Simulation summary

monoclinic CsCrO3(OH) (#14) was studied in r2SCAN, where its electron DOS effective mass equals 6.7 m_e, its effective density of states in the conduction band at room temperature equals 4.3e+20 cm^-3, its E_CB2 − E_CB1 equals 0.00 eV, its hole mass equals 46 m_e, its density of states effective mass of holes equals 26 m_e and its 300 K effective density of valence-band states NV equals 3.3e+21 cm^-3.
Within r2SCAN+U, Sr3CoTaO7 (Aea2) is found to have an electron DOS effective mass of 1.3 m_e, an effective density of states in the conduction band at room temperature of 3.7e+19 cm^-3, an energy offset of the next same-spin conduction band of 0.11 eV, a hole mass of 0.93 m_e, a density of states effective mass of holes of 2.4 m_e and a 300 K effective density of valence-band states NV of 9.2e+19 cm^-3.
Within r2SCAN, La2O2(SeO3) (Pc) is found to have an electron DOS effective mass of 6.8 m_e, an effective density of states in the conduction band at room temperature of 4.4e+20 cm^-3, an E_CB2 − E_CB1 of 0.01 eV, a hole mass of 6.2 m_e, a density of states effective mass of holes of 9.6 m_e and a 300 K effective density of valence-band states NV of 7.4e+20 cm^-3.
Within r2SCAN, rhombohedral Cs3TeO3F3 (#146) is found to have an electron DOS effective mass of 0.68 m_e, an effective density of states in the conduction band at room temperature of 1.4e+19 cm^-3, an E_CB2 − E_CB1 of 2.82 eV, a hole mass of 18 m_e, a density of states effective mass of holes of 13 m_e and a 300 K effective density of valence-band states NV of 1.2e+21 cm^-3.
ZnV2O6 (P-1) was studied in r2SCAN, where its electron DOS effective mass equals 5.5 m_e, its effective density of states in the conduction band at room temperature equals 3.2e+20 cm^-3, its E_CB2 − E_CB1 equals 0.04 eV, its hole mass equals 4.1 m_e, its density of states effective mass of holes equals 4.6 m_e and its 300 K effective density of valence-band states NV equals 2.5e+20 cm^-3.
Within r2SCAN+rVV10, orthorhombic Hg2SiO4 (#70) is found to have an electron DOS effective mass of 0.47 m_e, an effective density of states in the conduction band at room temperature of 8.1e+18 cm^-3, an E_CB2 − E_CB1 of 2.56 eV, a hole mass of 2.0 m_e, a density of states effective mass of holes of 2.3 m_e and a 300 K effective density of valence-band states NV of 9e+19 cm^-3.
Within r2SCAN, orthorhombic Y2O3 (#61) is found to have an electron DOS effective mass of 2.9 m_e, an effective density of states in the conduction band at room temperature of 1.2e+20 cm^-3, an E_CB2 − E_CB1 of 0.00 eV, a hole mass of 4.0 m_e, a density of states effective mass of holes of 8.0 m_e and a 300 K effective density of valence-band states NV of 5.7e+20 cm^-3.
tetragonal Cd2SbCl (#122) was studied in r2SCAN+rVV10, where its electron DOS effective mass equals 0.11 m_e, its effective density of states in the conduction band at room temperature equals 9.6e+17 cm^-3, its E_CB2 − E_CB1 equals 2.09 eV, its hole mass equals 1.5 m_e, its density of states effective mass of holes equals 4.8 m_e and its 300 K effective density of valence-band states NV equals 2.6e+20 cm^-3.
ErSF (P4/nmm) was studied in r2SCAN, where its electron DOS effective mass equals 0.43 m_e, its effective density of states in the conduction band at room temperature equals 7e+18 cm^-3, its E_CB2 − E_CB1 equals 1.63 eV, its hole mass equals 0.67 m_e, its density of states effective mass of holes equals 1.8 m_e and its 300 K effective density of valence-band states NV equals 6.2e+19 cm^-3.
Within r2SCAN, rhombohedral ZnSnO3 (#167) is found to have an electron DOS effective mass of 0.21 m_e, an effective density of states in the conduction band at room temperature of 2.5e+18 cm^-3, an E_CB2 − E_CB1 of 4.47 eV, a hole mass of 2.5 m_e, a density of states effective mass of holes of 5.6 m_e and a 300 K effective density of valence-band states NV of 3.3e+20 cm^-3.
orthorhombic K2O2 (#64) was studied in r2SCAN, where its electron DOS effective mass equals 1.8 m_e, its effective density of states in the conduction band at room temperature equals 6.2e+19 cm^-3, its E_CB2 − E_CB1 equals 1.00 eV, its hole mass equals 8.3 m_e, its density of states effective mass of holes equals 9.3 m_e and its 300 K effective density of valence-band states NV equals 7.1e+20 cm^-3.
Within r2SCAN+rVV10, monoclinic CsLiBeCl4 (#11) is found to have an electron DOS effective mass of 0.42 m_e, an effective density of states in the conduction band at room temperature of 6.7e+18 cm^-3, an E_CB2 − E_CB1 of 0.42 eV, a hole mass of 2.0 m_e, a density of states effective mass of holes of 4.9 m_e and a 300 K effective density of valence-band states NV of 2.8e+20 cm^-3.